Ba2Sr3Ge2N6 (space group No. 15)
functional: r2SCAN with the gap of HSE06, with independent particles
film k at 193 nm: 1.17
film RI at 193 nm: 2.25